r²SCAN shifted to the HSE06 gap run on orthorhombic EuThF6 in Cmme, no. 67 finished: index of refraction for a-polarized light (589 nm) = 1.56, nb(589 nm) = 1.58, nc(589 nm) = 1.58
r2SCAN meta-GGA run on tetragonal CoAl2 in I4/mmm, no. 139 finished: computed band gap Eg = 0.0 eV
r²SCAN+rVV10 run on tetragonal FrKS in P4/nmm, no. 129 finished: electron effective mass m* = 0.28 m0
r2SCAN meta-GGA run on 1T-LiTiS2 in P-3m1, no. 164 finished: elastic shear modulus = 47 GPa, Young's modulus = 113 GPa
r2SCAN meta-GGA run on tetragonal CaRuP in P4/nmm, no. 129 finished: computed band gap Eg = 0.0 eV
r²SCAN with spin–orbit coupling run on cubic Ba2RuH6 in Fm-3m, no. 225, electron transport finished: 600 K Seebeck coefficient when doped to 1e+18 carriers per cubic centimeter = -742 μV/K, 600 K Seebeck coefficient when doped to 1e+19 carriers per cubic centimeter = -544 μV/K, 600 K Seebeck coefficient when doped to 1e+20 carriers per cubic centimeter = -346 μV/K, 600 K Seebeck coefficient when doped to 1e+21 carriers per cubic centimeter = -151 μV/K
r²SCAN with spin–orbit coupling run on rhombohedral La3Co7Pd2 in R-3m, no. 166 finished: local orbital moment on Pd for spin quantisation along the c axis = 0.004 Bohr magnetons, m_orb(Pd) for M ∥ a = 0.005 Bohr magnetons
r2SCAN meta-GGA run on AuAl5S8 in F-43m, at 300 K finished: cutoff frequency for 50% of the phonon heat transport = 125 cm^-1, cutoff frequency for 90% of the phonon heat transport = 232 cm^-1
r²SCAN with HSE06 band edges run on Al2O3/crystalline TiZrN2 interface (remark: a learned potential made the glass; doubtful) finished: Schottky barrier height for holes = 5.114 eV
r2SCAN meta-GGA run on rhombohedral Ba3V2O8 in R-3m, no. 166 finished: K0 = 79 GPa
r²SCAN+rVV10 run on rhombohedral KLaTe2 in R-3m, no. 166 finished: B/G ratio = 1.66, vl = 3.32 km/s, transverse sound velocity = 1.92 km/s, average sound speed v_avg = 2.13 km/s, T_Debye = 188 K, glass limit of κ_lat = 0.35 W m⁻¹ K⁻¹
r2SCAN meta-GGA run on Pt5Ga in Cmmm finished: nearest-neighbour spacing d(Pt–Pt) = 2.71 Å, nearest-neighbour Pt–Ga distance = 2.72 Å
r²SCAN+rVV10 shifted to the HSE06 gap run on monoclinic C6H8K2O8 in P2_1/c, no. 14 finished: n∞ = 1.60, optical dielectric constant = 2.55, RI at 589 nm = 1.61, long-wavelength birefringence = 0.096, birefringence at 589 nm = 0.100, Abbe number Vd = 67
r2SCAN meta-GGA run on rhombohedral Li5Zn2N3 in R-3m, no. 166, elements: metals finished: formation energy E_f of the most favorable swap defect between two different elements = 0.22 eV
r2SCAN meta-GGA run on orthorhombic Hf3GeC in Cmcm, no. 63, (011) slab finished: workfunction = 3.8 eV
r2SCAN meta-GGA run on amorphous Ni64Al20P16 (remark: a learned potential made the glass; this method failed its lab check) finished: total thermal conductivity (T = 600 K) = 10.5 W m⁻¹ K⁻¹